DFT results

palladium(IV) oxide (PdO2) (space group P6<sub>3</sub>mc) / r2SCAN+rVV10 / heat capacity at 50 K and constant volume: 5.4 J/(mol K) / heat capacity at 100 K and constant volume: 15.0 J/(mol K) / heat capacity at 200 K and constant volume: 37.2 J/(mol K) / heat capacity at 298 K and constant volume: 52.2 J/(mol K) / heat capacity at 600 K and constant volume: 67.8 J/(mol K) / heat capacity at 1000 K and constant volume: 72.3 J/(mol K)
Sr<sub>2</sub>Pd<sub>4</sub>AgBi<sub>3</sub> (space group P-4m2) / r2SCAN+rVV10 / formation energy relative to the convex hull: 20 meV atom⁻¹ / E<sub>coh</sub>: 3.82 eV/atom / N(E<sub>F</sub>): 0.44 per eV per atom / γ<sub>band</sub>: 10.4 mJ/(mol K²) / crystallographic density D<sub>x</sub>: 9.23 g/cc / ΔE<sub>f</sub> with SOC: -0.538 eV/atom
Ti₂ZnBaN₄ (space group P2₁3, #198) / PET-MAD, harmonic, on a structure that the potential relaxed and DFT didn't / MLIP ratio of the top to the bottom of the first phonon gap (1 if gapless): 1.11 / zero-point energy from a machine-learned potential: 65.5 meV atom⁻¹ / vibrational entropy at 298 K from a machine-learning potential: 169.6 J/(mol K)
Zn2Ga (space group Pnma) / r2SCAN / formation energy relative to the convex hull: 55 meV atom⁻¹ / E<sub>coh</sub>: 1.87 eV/atom / N(E<sub>F</sub>): 0.23 per eV per atom / γ<sub>band</sub>: 1.65 mJ/(mol K²) / crystallographic density D<sub>x</sub>: 6.96 g/cc
Sc<sub>2</sub>RuCo (space group P4/mmm) / PET-OMAD-S (machine-learned potential) / entropy at 298.15 K: 118.76 J/(mol K)
CoNi3Cu2In2 (space group Fmmm) / PBEsol+DMFT / electronic specific heat coefficient C<sub>el</sub>/T: 50.392 mJ/(mol K²)
BiAsO<sub>3</sub> (space group Pna2<sub>1</sub>) / a learned potential, harmonic, at constant volume, on a structure that the potential relaxed and DFT didn't / MLIP harmonic C<sub>V</sub>(298 K): 98.0 J/(mol K)
HoCoC<sub>2</sub> (space group Amm2) / r2SCAN / heat capacity at 50 K and constant volume: 14.4 J/(mol K) / heat capacity at 100 K and constant volume: 34.4 J/(mol K) / heat capacity at 200 K and constant volume: 59.6 J/(mol K) / heat capacity at 298 K and constant volume: 73.2 J/(mol K) / heat capacity at 600 K and constant volume: 89.6 J/(mol K) / heat capacity at 1000 K and constant volume: 95.6 J/(mol K)
Rh<sub>3</sub>Pt (space group C2/m) / r2SCAN / formation energy relative to the convex hull: 8 meV atom⁻¹ / E<sub>coh</sub>: 5.52 eV/atom / N(E<sub>F</sub>): 1.40 per eV per atom / γ<sub>band</sub>: 13.16 mJ/(mol K²) / crystallographic density D<sub>x</sub>: 14.82 g/cc / ΔE<sub>f</sub> with SOC: -0.020 eV/atom
MgMnCr<sub>4</sub>Se<sub>8</sub> (space group F-43m) / r2SCAN / vibrational entropy S<sub>vib</sub> at T = 50 K: 38 J/(mol K) / vibrational entropy S<sub>vib</sub> at T = 100 K: 137 J/(mol K) / vibrational entropy S<sub>vib</sub> at T = 200 K: 315 J/(mol K) / vibrational entropy S<sub>vib</sub> at T = 298 K: 440 J/(mol K) / vibrational entropy S<sub>vib</sub> at T = 600 K: 675 J/(mol K) / vibrational entropy S<sub>vib</sub> at T = 1000 K: 851 J/(mol K)
ZrSnTe (space group P4/nmm) / r2SCAN / vibrational entropy S<sub>vib</sub> at T = 50 K: 12.0 J/(mol K) / vibrational entropy S<sub>vib</sub> at T = 100 K: 41.1 J/(mol K) / vibrational entropy S<sub>vib</sub> at T = 200 K: 84.9 J/(mol K) / vibrational entropy S<sub>vib</sub> at T = 298 K: 113.1 J/(mol K) / vibrational entropy S<sub>vib</sub> at T = 600 K: 164.4 J/(mol K) / vibrational entropy S<sub>vib</sub> at T = 1000 K: 202.2 J/(mol K)
NiBi<sub>2</sub> (space group C2/m) / r2SCAN / formation energy relative to the convex hull: 21 meV atom⁻¹ / E<sub>coh</sub>: 3.05 eV/atom / N(E<sub>F</sub>): 0.46 per eV per atom / γ<sub>band</sub>: 3.27 mJ/(mol K²) / crystallographic density D<sub>x</sub>: 10.94 g/cc / ΔE<sub>f</sub> with SOC: 0.072 eV/atom